Computed values

| Formula | Space group | Functional | Result |
|---|---|---|---|
| Sc4MgSb5 | Immm, #71 | r²SCAN+rVV10 | mean atomic volume 25 Å³/atom |
| Na6PbBr8 | Fm-3m, #225 | r²SCAN+rVV10 shifted to the HSE06 gap | photon energy at which the direct absorption coefficient reaches 10 μm⁻¹ 4.83 eV; absorption coefficient at 589 nm from direct transitions 0.00 per μm; ideal solar conversion efficiency of a 0.5 micron thick PV cell without phonon-assisted absorption 0.0 % |